Computed values

Crystal; Space group; Theory; Bulk modulus divided by modulus of rigidity; Longitudinal acoustic velocity [km s⁻¹]; Shear wave velocity [km s⁻¹]; Average sound velocity [km s⁻¹]; Debye temperature θ_D [K]; Theoretical minimum κ_L [W m⁻¹ K⁻¹]
triclinic ordered CuIn0.75Al0.25Se2; P1; r²SCAN; 2.54; 4.21; 2.14; 2.40; 248; 0.57